- C7H12N2Cl2 (No. 63): r²SCAN+D4 net magnetic moment μ 0.0 Bohr magnetons per atom
- MnBaLiO3 (No. 71): r²SCAN+U net magnetic moment μ 0.7 Bohr magnetons per atom
- RbTlS (P63/mmc): r²SCAN+rVV10 net magnetic moment μ 0.0 Bohr magnetons per atom
- Au4Sc (No. 87): r2SCAN net magnetic moment μ 0.0 Bohr magnetons per atom
- RhCoY2B4 (No. 26): r2SCAN net magnetic moment μ 0.0 Bohr magnetons per atom
- MnPbF6 (No. 148): HSE06 net magnetic moment μ 0.0 Bohr magnetons per atom
- Ga2ZnGeO6 (No. 33): r2SCAN net magnetic moment μ 0.0 Bohr magnetons per atom
- CaGeO3 wollastonite: r²SCAN+rVV10 net magnetic moment μ 0.0 Bohr magnetons per atom
- KMn2Zn2As3 (P4mm): HSE06 net magnetic moment μ 0.0 Bohr magnetons per atom
- ZnLi2I4 (No. 121): r²SCAN+rVV10 net magnetic moment μ 0.0 Bohr magnetons per atom
- Li5InB4 (P2/m): r2SCAN net magnetic moment μ 0.0 Bohr magnetons per atom
- ellisite (Tl3AsS3): PBE net magnetic moment μ 0.0 Bohr magnetons per atom
- PbF4 (No. 167): r²SCAN+rVV10 net magnetic moment μ 0.0 Bohr magnetons per atom
- NaC4PO3 (No. 39): r²SCAN+rVV10 net magnetic moment μ 0.0 Bohr magnetons per atom
- Ca2Pt7AlP3 (I-4m2): r2SCAN net magnetic moment μ 0.0 Bohr magnetons per atom
- PbCaTeO6 (No. 102): r2SCAN net magnetic moment μ 0.0 Bohr magnetons per atom
- PbPt3P (No. 99): PBEsol net magnetic moment μ 0.0 Bohr magnetons per atom
- FeLiO2 (No. 123): r²SCAN+U net magnetic moment μ 0.0 Bohr magnetons per atom
- Th2LaO4N (No. 8): r2SCAN net magnetic moment μ 0.0 Bohr magnetons per atom
- Zn2CaGe2 (No. 139): PBEsol net magnetic moment μ 0.0 Bohr magnetons per atom
- SmVO4 (I41/a): r2SCAN (remark: 4f moments left out) net magnetic moment μ 0.0 Bohr magnetons per atom
- LaCs2IO6 (No. 225): r²SCAN+rVV10 net magnetic moment μ 0.0 Bohr magnetons per atom
- MnSrLi2F6 (No. 146): r²SCAN+U net magnetic moment μ 0.0 Bohr magnetons per atom
- MgScB (No. 63): r2SCAN net magnetic moment μ 0.0 Bohr magnetons per atom
- AuNi2Ir(110) surface (No. 47), 6.5-Å-thick slab: PBE (remark: doubtful) net magnetic moment μ 0.4 Bohr magnetons per atom
- RuTiP (No. 189): r2SCAN net magnetic moment μ 0.0 Bohr magnetons per atom
- HgMnS2 (I-42d): r²SCAN+rVV10 net magnetic moment μ 0.0 Bohr magnetons per atom
- Ac2GeI2 (R-3m): r²SCAN+D4 net magnetic moment μ 0.0 Bohr magnetons per atom
- DySI (No. 59): r²SCAN+D4 (remark: 4f moments left out) net magnetic moment μ 0.0 Bohr magnetons per atom
- V2Ce3N7 (No. 139): r2SCAN net magnetic moment μ 0.0 Bohr magnetons per atom
- HgPbBaF6 (No. 174): r2SCAN net magnetic moment μ 0.0 Bohr magnetons per atom
- BiClF2 (No. 160): optB86b-vdW net magnetic moment μ 0.0 Bohr magnetons per atom